* In₄GaBi in Immm: r2SCAN energy of formation 0.07 eV/atom
* AuOF in C2/m: HSE06 (remark: doubtful: it includes the strain energy of another functional's geometry) energy of formation 0.00 eV/atom
* InGa₂N₃ in P3m1: HSE06 energy of formation -0.28 eV/atom
* C7H14N4O5S in P1: r²SCAN+rVV10 energy of formation -0.38 eV/atom
* Pb2STe in C2/m: PET-OMat-S (machine-learned potential) energy of formation -0.46 eV/atom
* MgCd₂Sc₆In₃ in C2/m: HSE06 energy of formation -0.40 eV/atom
* HfTa3Zr4 in Cmmm: r2SCAN energy of formation 0.19 eV/atom
* Ga5AlP2Sb4 in P3m1: r2SCAN energy of formation -0.26 eV/atom
* Ca2Au3Al4Sn in P-4m2: r2SCAN energy of formation -0.59 eV/atom
* PbSn4Se5 in C2/m: GAM (remark: doubtful: it includes the strain energy of another functional's geometry) energy of formation -0.29 eV/atom
* IrPO4 in I41md: r2SCAN energy of formation -1.28 eV/atom
* Li8TiAl7Si8 in F-43m: r2SCAN energy of formation -0.22 eV/atom
* In₃Ga₅N₄As₄ in P3m1: GAM energy of formation 0.22 eV/atom
* SeO in Ama2: r²SCAN+rVV10 energy of formation -0.18 eV/atom
* Li₄CaAs₂ in R-3m: PET-OMat-S+D3(BJ) (machine-learned potential) energy of formation -0.92 eV/atom
* trirutile Ta₂VO₆: r²SCAN+U+rVV10 energy of formation -3.02 eV/atom